Simulation summary

| Crystal | Space group | Method | Result |
|---|---|---|---|
| V3Sn–Ge (110) interface | - | DFT-r2SCAN | interfacial energy γ 0.72 J/m^2 |
| TaBr2F2 | Immm, #71 | r2SCAN+rVV10 | bulk/shear modulus ratio 1.64; speed of sound (longitudinal) 2.52 km s⁻¹; v_t 1.46 km s⁻¹; average sound speed v_avg 1.62 km s⁻¹; Debye temperature θ_D 175 K; minimum lattice thermal conductivity κ_min 0.40 W/m-K |